First-principles data

HSEsol predicts that orthorhombic strontium azide (Sr(N3)2) (space group Fddd, #70) has a cell volume (Z = 8) of 814.2 Å³ and a volume per atom of 14.54 Å³.
DFT-PBEsol predicts that S (space group Pm-3m) has a cell volume of 16.35 Å³ and a number of atoms in the cell of 1.
PET-OMat-S (machine-learned potential) predicts that tetragonal K2MnCoF6 (space group P4/mmm, #123) (remark: not the ground state) has a cell volume (10 atoms) of 147.6 Å³ and a volume per atom of 14.76 Å³.
r²SCAN+rVV10 predicts that monoclinic YCuNiS4 (space group P2_1/m, #11) has a cell volume of 476.6 Å³ and a number of formula units Z of 4.
MACE-MPA-0 (machine-learned potential) gives Pt2NI (space group P-4m2) a cell volume of 77.15 Å³ and a number of formula units Z of 1.
DFT (LDA) predicts that 4H-SiC (space group P63mc) has a cell volume of 81.05 Å³ and a number of atoms in the cell of 8.
DFT-HSE06 predicts that rhombohedral BaMgZn2 (space group R3m, #160) has a cell volume (hexagonal axes, Z = 3) of 340.6 Å³.
DFT-r2SCAN gives cubic La3TlO (space group Pm-3m, #221) a cell volume (Z = 1) of 131.2 Å³.